DFT results

## amorphous Zr95La5 oxynitride with 20% N
r2SCAN+rVV10 results
remark: a learned potential made the glass
S_vib(300 K): 2.31 k_B per atom
ZPVE: 67.4 meV/atom

## amorphous Ni-W-B (28 at.% W and 22 at.% B, balance Ni)
r²SCAN results
remark: a learned potential made the glass
S_vib(300 K): 3.28 k_B per atom
ZPVE: 47.0 meV/atom